Within r2SCAN+U+rVV10, Ag3MoBr6Cl2 (C2/m, no. 12) is found to have a density of states at the Fermi energy of 0.68 per eV per atom.
Within DFT (PBEsol), Ba2TiOS3 (Immm, no. 71) is found to have a harmonic mean of the directional hole effective masses of 0.583 mₑ, a Hill-averaged shear modulus GH of 36.03 GPa, a polycrystalline Young's modulus (Hill) of 93.12 GPa, a Poisson's ratio (Voigt–Reuss–Hill average) of 0.292 and a polycrystalline longitudinal sound velocity of 5.093 km/s.